DFT results

crystal & space group & theory & result \\
\hline
CdHg₂Zn₃Se₆ & Pmm2 & DFT (PBEsol) & unit cell volume 303.7 Å³; number of atoms in the cell 12 \\
PtAgCuAl & Pmmm & DFT (LDA) & unit cell volume 55.27 Å³; number of atoms in the cell 4 \\
RaMg2S3 & Immm & DFT (PBEsol) & volume of the conventional unit cell (12 atoms) 279.5 Å³ \\
SrCaPBr & R3m & PET-MAD-S 1.6+D3(BJ) (machine-learned potential) & cell volume V (hexagonal axes) 346.7 Å³; number of atoms in the cell 12 \\
rutile tin(IV) oxide & - & DFT (r2SCAN) & cell volume V (6 atoms) 72.52 Å³; volume per atom 12.09 Å³ \\
Zr₃O₄S₂ & P3̄m1 & DFT (r2SCAN) & volume of the unit cell (9 atoms) 138.8 Å³ \\
Zn₇CuO₈ & P4/mmm & hybrid DFT (HSE06) & conventional cell volume (16 atoms) 155.8 Å³ \\
TiSnPtS₆ & R3 & DFT (LDA) & unit-cell volume (hexagonal axes) 525.7 Å³; number of atoms in the cell 27 \\
W5Te8 & P-3m1 & DFT (PBE) & conventional cell volume 315.4 Å³; number of formula units Z 1 \\
AgMnBr5 & P1 & r²SCAN+U+rVV10 & conventional cell volume (Z = 2) 409.9 Å³ \\
La₆RhCo₂ & P3̄1m & PET-OMat-S (machine-learned potential) & unit-cell volume 288.5 Å³; number of atoms in the cell 9; volume per atom 32.05 Å³ \\
Sn₂₃O₄₄ & C2/m & DFT (r2SCAN) & unit cell volume 1691 Å³; number of formula units Z 2 \\
TlAcTe₂ & P6₃/mmc & r²SCAN+rVV10 & unit cell volume 320.4 Å³; number of formula units Z 2 \\
KAg₂VO₄ & I4̄2m & DFT (PBEsol) & unit cell volume (Z = 2) 237.4 Å³ \\
LaCuAuSn₂ & I4̄m2 & PBEsol+D3(BJ) & unit cell volume (Z = 2) 217.1 Å³ \\
Ca₃AlNbO₇ & I4mm & SevenNet-l3i5 (machine-learned potential) & unit cell volume 304.9 Å³; number of formula units Z 2 \\